Sc3AsOS (P2_1/m, no. 11) / DFT-r2SCAN / ΔEf -2.2 eV per atom
luzonite Ga0.75Al0.25As / DFT-r2SCAN / ΔEf -0.5 eV per atom
Mg2LaAs2 (P-3m1, no. 164) / DFT-HSE06 (remark: doubtful: it includes the strain energy of another functional's geometry) / ΔEf -1.1 eV per atom
Ti5O9(SO4) (P-1, no. 2) / DFT-HSE06 / ΔEf -2.7 eV per atom